With r²SCAN, we obtain for amorphous Cu–Y–Al–Si (56 at.% Cu, 21 at.% Y, 8 at.% Al and 15 at.% Si) (remark: a learned potential made the glass) a mass per unit volume of 6.229 g cm⁻³ and an energy of formation from the elements of -0.294 eV atom⁻¹. Calculations on TlGaSSe in R3m, no. 160 with MACE-MPA-0+D3(BJ) (machine-learned potential) yield an E_form of -0.4 eV atom⁻¹. Calculations on Ba2CrSbO6 in Fm-3m, no. 225 with PBE0 yield a largest local magnetic moment (spin contribution) of 2.619 Bohr magnetons. With r²SCAN, we obtain for Er2HfS5 in Pnma a hole mass parallel to the c-axis of 0.56 m_e, a b-axis hole effective mass of 0.83 m_e and an effective hole mass parallel to a of 0.96 m_e. Calculations on monoclinic LiV2(PO4)3 with r²SCAN+U yield a VB effective density of states at 300 K of 9.7e+20 per cm³, a splitting between the top valence band and the next same-spin band of 0.00 eV and a splitting between the highest spin-up and highest spin-down valence states of 0.96 eV. Calculations on Fm-3m YN(100) on Fd-3m C(100), fit 4 with r²SCAN+rVV10 yield a minimum atom–atom distance between film and substrate of 1.29 Å. With r²SCAN+U and HSE06, we obtain for VP2O7 in C2/c, no. 15 a wavenumber ν̃ of the most intense IR line of 1241 1/cm, an IIR of the strongest band of 1998 km/mol, a total intensity of the IR-active modes of 8734 km/mol and a highest polar LO phonon frequency of 1366 1/cm. With r²SCAN+rVV10, we obtain for C26H18F8N4O8 in P-1, no. 2 an effective hole mass parallel to a of 4.8 m_e. With r²SCAN, we obtain for the (10-10) surface plane of NiRh3Ga2 in P-3m1, no. 164 (terminated by half a layer of NiRh, with RhGa beneath) a work function φ of 4.5 eV. Calculations on S and V on each other's sites in V3S in P42/nbc (charge: 0) with r²SCAN yield a defect formation energy E_form of a closely spaced antisite pair of 3.38 eV. With r²SCAN+rVV10, we obtain for CaYTe2 in R-3m, no. 166 an average Bader volume of Ca of 14.5 Å^3, an average Bader volume of Y of 17.4 Å^3 and an average Bader volume of Te of 44.2 Å^3. Calculations on electrons in BiIn3S4 in Cc with r²SCAN + SOC (remark: The undoped crystal's own electrons and holes change the coefficient by 10 μV/K or more up to 10¹⁸ per cm³ at 900 K, and the second set's often at heavier doping and lower temperature too. Those values hang on the gap, and on giving electrons and holes the same relaxation time. r2SCAN usually makes a gap too narrow. HSE06 gives these bands a gap of 1.05 eV) yield a maximum PF/τ at 300 K of 2.2 ×10¹⁰ W/(m K² s), a maximum PF/τ at 600 K of 5.7 ×10¹⁰ W/(m K² s) and a maximum PF/τ at 900 K of 10 ×10¹⁰ W/(m K² s). With r²SCAN, we obtain for Zr3Pd4Bi2Sb2 in I-42m, no. 121 a nearest-neighbour Pd–Sb distance of 2.70 Å, a nearest-neighbour Zr–Pd distance of 2.71 Å and a nearest-neighbour Pd–Bi distance of 2.83 Å. With r²SCAN+rVV10, we obtain for Al(111) on MgF2(101) (rutile structure) (remark: this method failed a lab check: a work of adhesion's change between two substrates) a work of separation (WoS) of 0.330 J/m2, a work of adhesion (limited to the metal's work of cohesion) of 0.333 J/m2 and a contact angle of 133 °. With r²SCAN, we obtain for HfCo2RuB in P4/mmm, no. 123 a boron 2p occupation number per atom of 2.7 and an EF-referenced center of mass of the occupied B 2p partial DOS of -4.82 eV. With r²SCAN, we obtain for chalcopyrite beryllium silicon nitride (T = 600 K) a κL,a of 64 W/m-K, a κL,b of 64 W/m-K and a phonon thermal conductivity parallel to c of 78 W/m-K.